DFT results

## TmMn6Ga2Sn4 (P6/mmm)
r2SCAN meta-GGA results
quadrupole coupling size (Ga): 35.3 MHz
highest NQR line (Ga): 18.1 MHz

## monoclinic CuNi6Zr2 (C2/m, no. 12)
r2SCAN meta-GGA results
quadrupole coupling size (Cu): 22.5 MHz
highest NQR line (Cu): 12.9 MHz

## hexagonal VNb3S6 (P6_322, no. 182)
r2SCAN meta-GGA results
quadrupole coupling size (S): 4.06 MHz
highest NQR line (S): 2.03 MHz

## MnCuAl2 (P4/mmm)
r2SCAN meta-GGA results
quadrupole coupling size (Cu): 16.8 MHz
highest NQR line (Cu): 8.40 MHz
field gradient Vzz (Al): 1.30 ×10²¹ V/m²
field gradient's asymmetry (Al): 0.41
quadrupole coupling size (Al): 4.61 MHz
highest NQR line (Al): 1.34 MHz

## tetragonal In3Ti2Mg (P4/mmm, no. 123)
r2SCAN meta-GGA results
quadrupole coupling size (Ti): 20.5 MHz
highest NQR line (Ti): 4.40 MHz

## C18H26CuN4O8S2 (P-1)
r²SCAN+rVV10 results
quadrupole coupling size (S): 2.23 MHz
highest NQR line (S): 1.20 MHz

## GaTiSe3 (Pnma)
r²SCAN+rVV10 results
quadrupole coupling size (Ti): 18.9 MHz
highest NQR line (Ti): 3.91 MHz

## triclinic C7H6ClFN2S (P-1, no. 2)
r²SCAN+rVV10 results
quadrupole coupling size (Cl): 71.6 MHz
highest NQR line (Cl): 35.8 MHz
field gradient Vzz (F): 27.8 ×10²¹ V/m²
field gradient's asymmetry (F): 0.16

## MgMoRu2 (P4/mmm)
r2SCAN meta-GGA results
quadrupole coupling size (Mo): 0.837 MHz
highest NQR line (Mo): 0.251 MHz
field gradient Vzz (Ru): -1.44 ×10²¹ V/m²
field gradient's asymmetry (Ru): 0.00
quadrupole coupling size (Ru): 16.0 MHz
highest NQR line (Ru): 4.79 MHz

## tetragonal CuRh14Mg (P4/mmm, no. 123)
r2SCAN meta-GGA results
quadrupole coupling size (Cu): 3.17 MHz
highest NQR line (Cu): 1.59 MHz

## Bi6CrO12 (R-3)
r2SCAN meta-GGA results
quadrupole coupling size (Cr): 1.68 MHz
highest NQR line (Cr): 0.840 MHz

## monoclinic ZnAuBa (C2/m, no. 12)
r2SCAN meta-GGA results
quadrupole coupling size (Zn): 11.4 MHz
highest NQR line (Zn): 3.42 MHz

## CaPd4ZnAl2 (R-3m)
r2SCAN meta-GGA results
quadrupole coupling size (Zn): 4.02 MHz
highest NQR line (Zn): 1.21 MHz
field gradient Vzz (Al): 2.18 ×10²¹ V/m²
field gradient's asymmetry (Al): 0.00
quadrupole coupling size (Al): 7.74 MHz
highest NQR line (Al): 2.32 MHz

## tetragonal In6ZnK (P4/mmm, no. 123)
r2SCAN meta-GGA results
quadrupole coupling size (Zn): 0.257 MHz
highest NQR line (Zn): 0.077 MHz

## Ca2Co2RhIr2B4 (Fmmm)
r2SCAN meta-GGA results
quadrupole coupling size (Co): 25.4 MHz
highest NQR line (Co): 5.18 MHz
field gradient Vzz (Rh): 8.87 ×10²¹ V/m²
field gradient Vzz (B): 0.95 ×10²¹ V/m²
field gradient's asymmetry (B): 0.30

## tetragonal SnTaZr (P4/nmm, no. 129)
r2SCAN meta-GGA results
quadrupole coupling size (Ta): 668 MHz
highest NQR line (Ta): 143 MHz
field gradient Vzz (Sn): -4.06 ×10²¹ V/m²
field gradient's asymmetry (Sn): 0.00

## tetragonal Zn2Cu2Sc (I4/mmm, no. 139)
r2SCAN meta-GGA results
quadrupole coupling size (Cu): 20.6 MHz
highest NQR line (Cu): 10.3 MHz
field gradient Vzz (Zn): -2.96 ×10²¹ V/m²
field gradient's asymmetry (Zn): 0.00
quadrupole coupling size (Zn): 8.74 MHz
highest NQR line (Zn): 2.62 MHz

## monoclinic BaInAs2O8 (C2/m, no. 12)
r2SCAN meta-GGA results
quadrupole coupling size (In): 69.8 MHz
highest NQR line (In): 11.5 MHz
field gradient Vzz (As): 5.80 ×10²¹ V/m²
field gradient's asymmetry (As): 0.81
quadrupole coupling size (As): 43.7 MHz
highest NQR line (As): 24.1 MHz

## rhombohedral GdLiS2 (R-3m, no. 166)
r2SCAN meta-GGA results
quadrupole coupling size (Gd): 84.0 MHz
highest NQR line (Gd): 42.0 MHz
field gradient Vzz (S): -0.30 ×10²¹ V/m²
field gradient's asymmetry (S): 0.02
quadrupole coupling size (S): 0.503 MHz
highest NQR line (S): 0.251 MHz

## Ca2Pd4InSi3 (P-4m2)
r2SCAN meta-GGA results
quadrupole coupling size (In): 131 MHz
highest NQR line (In): 21.8 MHz

## monoclinic In2Pt3Pd2 (C2/m, no. 12)
r2SCAN meta-GGA results
quadrupole coupling size (In): 113 MHz
highest NQR line (In): 18.8 MHz

## triclinic LaCaBaSbO6 (P-1, no. 2)
r2SCAN meta-GGA results
quadrupole coupling size (Ca): 4.43 MHz
highest NQR line (Ca): 0.944 MHz

## rhombohedral SrCoP2O8 (R-3, no. 148)
r²SCAN+U results
quadrupole coupling size (Co): 128 MHz
highest NQR line (Co): 27.4 MHz
field gradient Vzz (P): -1.68 ×10²¹ V/m²
field gradient's asymmetry (P): 0.00

## Ca2CoCuN (P4/mmm)
r2SCAN meta-GGA results
quadrupole coupling size (Co): 5.84 MHz
highest NQR line (Co): 1.25 MHz
field gradient Vzz (Cu): -1.21 ×10²¹ V/m²
field gradient's asymmetry (Cu): 0.00
quadrupole coupling size (Cu): 6.45 MHz
highest NQR line (Cu): 3.23 MHz